Q: What does r2SCAN+U give for CaNi(SeO4)2 [R-3, No. 148]?
A: The number of electrons in occupied 3d states per Ni atom is 8.2, the occupied Ni 3d band centre relative to the VBM is -2.07 eV, the number of electrons in occupied 4p states per Se atom is 1.4, the occupied Se 4p band centre relative to the VBM is -5.64 eV, the number of electrons in occupied 2p states per O atom is 4.9 and the occupied O 2p band centre relative to the VBM is -2.57 eV.